## TlI3 (space group R-3m)
r²SCAN+rVV10 results
ε$_{s}$: 16.6

## 1T-HfSe$_{2}$ (space group #164), free-standing 2D crystal, 4 monolayers
PET-OMat-S+D3(BJ) (machine-learned potential) results
energy of cleavage: 0.45 J/m²

## Mg(HF2)2 (space group P4/nbm)
r²SCAN+rVV10 results
energy of exfoliation: 12.5 meV/Å²

## ScCrF$_{6}$ (space group #14)
r²SCAN+U results
net spin moment: 0.00 μB per atom

## RaPd(CN$_{2}$)$_{2}$ (space group #83)
r²SCAN results
heat of formation: -0.26 eV atom⁻¹

## Y$_{3}$MgO (space group #221)
PET-OMat, quasi-harmonic to first order, on a structure that the potential relaxed and DFT didn't results
orientationally averaged coefficient of linear thermal expansion α at 300 K from a machine-learned interatomic potential: 12.1 ppm/°C
MLIP-predicted mean CLTE, 300 K to 1000 K: 12.9 ppm/°C
thermodynamic Grüneisen parameter at 300 K computed with a machine-learned interatomic potential: 1.38
(∂P/∂T)_V at 300 K from a machine-learned interatomic potential: 2.33 MPa/K
α$_{a}$(300 K) from a machine-learned interatomic potential: 12.1 ppm/°C
α$_{b}$ (300 K, MLIP): 12.1 ppm/°C

## KCuThSe3 (space group Cmcm)
r²SCAN, of the electrons alone, at long wavelengths results
birefringence Δn: 0.504

## PtAl (space group #166)
MACE-MPA-0 (machine-learned potential) results
remark: without LO-TO splitting
highest Γ-point phonon frequency: 255 cm-1